TaN(110)/monolayer MoS2 was studied in r²SCAN+rVV10, where its ideal work of separation (unrelaxed) equals 1.645 J m-2, its interface distance d equals 2.456 Å, its WF of the contact equals 4.482 eV and its VL shift on addition of the two-dimensional layer equals 0.273 eV.
Within rVV10, beta-HfNBr is found to have a softest optical mode frequency at q = 0 (negative if unstable) of 77.88 1/cm.
Within DFT-r2SCAN, a (001) thin film of AgFeO2 (around 10 Å in thickness, indices relative to the ordered structure's axes, outermost Ag exchanged for Na) is found to have a magnetization M of 1.17 μB/atom.
Ca5Ga6O14 (Cmc21) was studied in DFT-r2SCAN, where its Ca RMS displacement per axis at 298 K equals 0.094 Å, its Ga RMS displacement per axis at 298 K equals 0.075 Å and its O RMS displacement per axis at 298 K equals 0.096 Å.